crystal; symmetry; case; theory; remark; result; experiment
NbCr; Pm-3m; -; r2SCAN; -; "C_abs/V of a small sphere in water (400–700 nm) 7.7 μm²/μm³; C_abs/V of a small sphere in water (700–1350 nm) 5.7 μm²/μm³"; -
UFe4P12; Im-3; -; r2SCAN; -; "Fe–P nearest-neighbor distance 2.22 angstrom; U–P nearest-neighbor distance 2.95 angstrom"; -
triclinic Mn3O4F2; P-1; -; r2SCAN+U shifted to the HSE06 gap; -; "n∞ 2.34; electronic contribution to the dielectric constant 5.49; refractive index at a wavelength of 589 nm 2.56; long-wavelength Δn 0.190; 589 nm birefringence 0.139; direct optical absorption onset E_onset at 1 μm⁻¹ 2.55 eV"; -
orthorhombic RbVO2(SO4); P2_12_12_1; -; r2SCAN; -; effective electron mass in the a direction 0.52 m0; -
monoclinic Zr6C3ON2; C2/m; -; r2SCAN; -; "ε2^inter(0.5 eV) 59; ε2^inter(0.75 eV) 44; ε2^inter(1 eV) 20; ε2^inter(1.25 eV) 11; ε2^inter(1.5 eV) 9.2; ε2^inter(2 eV) 4.6"; -
rhombohedral Li4Al20O31; R3; -; r2SCAN; -; calculated minimum vertical gap between the valence and conduction bands 4.47 eV; -
monoclinic Ag5Br5F2; C2/m; -; r2SCAN; -; "mean Bader atomic volume of silver 19.0 Å³; mean Bader atomic volume of bromine 30.2 Å³; mean Bader atomic volume of fluorine 14.3 Å³"; -
tetragonal Hf2ZrInC; P4/mmm; -; r2SCAN; -; lowest optical phonon frequency at Γ (imaginary shown as negative) 120.0 cm-1; -
monoclinic VNi2PdPt; P2_1/m; -; r2SCAN; -; "mean Bader atomic volume of vanadium 9.0 Å³; mean Bader atomic volume of nickel 11.2 Å³; mean Bader atomic volume of palladium 14.8 Å³; mean Bader atomic volume of platinum 18.0 Å³"; -
cubic K2AgSb3O9; Pn-3; Si_Sb center, growth conditions most conducive to defect formation; r2SCAN with HSE06 band edges; further charges may be stable; "formation energy (charge 0, Fermi level at VBM) 3.24 eV; formation energy (charge -1, Fermi level at VBM) 4.84 eV"; -
monoclinic LaCrF7; P2_1/c; -; HSE06; -; max abs(m) in Cr atomic spheres 1.63 μB; -
trigonal La3Ga2CrO9; P-3m1; -; r2SCAN + SOC; -; orbital magnetic moment of chromium with spins along the a axis -0.023 μB; -
hexagonal Co2Ta9Se6; P-62m; -; r2SCAN; -; bulk elastic modulus 117 GPa; -
monoclinic Mo2P4O15; P2_1/c; -; r2SCAN+U; -; CBM effective mass 49.00 m0; -
tetragonal Ti8Si5C; I-4; -; PBEsol; -; formation energy -0.7 eV per atom; -
orthorhombic ScCu2Si; Cmcm; Sn_Si center, 1 out of 8; HSE06; -; electronic DOS in a window of about ±0.4 eV centered on the Fermi energy 0.338 states/eV per atom; -
tetragonal LaNiRhSnSb; P4/nmm; 119Sn Mössbauer spectroscopy; r2SCAN; -; "Sn isomer shift relative to CaSnO3 or SnO2 1.67 mm/s; ΔEQ(Sn) 0.28 mm/s; principal component of the electric field gradient at the tin site -3.33 ×10²¹ V/m²; asymmetry parameter η of the Sn EFG tensor 0.00"; -
rhombohedral Co3Cu2AgIn2; R3m; -; PET-OMat-S (machine-learned potential); without LO-TO splitting; highest optical phonon frequency at Γ 218 cm-1; -
TaRu3; I4/mmm; -; r2SCAN; without LO-TO splitting; highest optical phonon frequency at Γ 220 cm-1; -
NaHO; Cmc21; -; r2SCAN; -; "lowest optical phonon frequency at Γ (imaginary shown as negative) 98.62 cm-1; average ε∞ 2.291; direction-averaged n(0) 1.514"; NaHO (orthorhombic, Cmcm): refractive index 1.472 (at 589 nm, greatest principal value)
Y2AsTe; R-3m; -; r2SCAN, for the best-conducting or the mean polarisation; above a zero of ε1 at 1.54 eV that is too damped to count; lowest plasmon energy for the most conductive or the average polarisation 16.08 eV; -
rhombohedral ZnAlSbS; R3m; -; PET-OMat-S (machine-learned potential); -; volume 25 A^3/atom; -
tetragonal SrCaTe4; P4/nbm; neutral Ca_Te center, relative to the pure elements, supercell of 24 atoms; PET-OMat-S (machine-learned potential); -; defect formation energy -0.5 eV; -
tetragonal Ba2HfSe2S2; I4/mmm; at T = 300 K; r2SCAN+rVV10; -; "cubic anharmonicity of the forces at classical thermal amplitudes as a percentage of the harmonic term 17; % of heat-carrying phonon scattering from 4ph processes 15; percentage contribution of tunneling to thermal conductivity 8"; -
tetragonal MgIn2GeN4; I-42m; -; HSE06+D3; -; formation energy -0.3 eV per atom; -
cubic Ba2ErTaO6; Fm-3m; -; HSE06; -; net magnetic moment μ 0.3 μB/atom; -
cubic Fe3Ge; Fm-3m; [111] axis strained uniaxially by +1.5%; MACE-MPA-0 (machine-learned potential); -; "E_strain 2.333 meV/atom; σ (uniaxial, tension positive) 4.090 GPa"; -
monoclinic Rb6H4IBr; C2/m; -; PET-OMat-S (machine-learned potential); -; lowest optical phonon frequency at Γ (imaginary shown as negative) 32.83 cm-1; -
trigonal diyttrium carbide (Y2C); P-3m1; -; PET-OMAD-S (machine-learned potential); -; energy difference ΔE with respect to the R-3m phase 8.53 meV/atom; -
La2MnScS6; P21/c; -; r2SCAN shifted to the HSE06 gap; -; "index of refraction for a-polarized light (589 nm) 2.84; n(589 nm, E ⊥ ab) 2.95; index of refraction along b at a wavelength of 589 nm 3.04"; -
Sr2RhAu3In4; P-4m2; -; r2SCAN; -; "principal component of the electric field gradient at the strontium site 0.92 ×10²¹ V/m²; asymmetry parameter η of the Sr EFG tensor 0.25; absolute value of eQV_zz/h at the strontium nucleus 6.76 MHz; highest Sr NQR frequency 1.12 MHz"; -
α-strontium germanate; -; -; r2SCAN; -; "calculated density 4.33 g/cm^3; formation energy ΔEcp relative to the most competing phases -35 meV/atom; cohesive energy Ec 5.36 eV per atom"; SrGeO3 (triclinic, P-1): density 4.47 g/cm³ (direct density measurement)